DFT results

[DFT-r2SCAN] Ni3Si4(10-14) surface [R-3m] (remark: on (10−14), S next to Si, H to Ni): r2SCAN activation energy for dissociation of adsorbed H2S = 0.16 eV, transition-state (TS) energy for H2S splitting at the r2SCAN level = -0.42 eV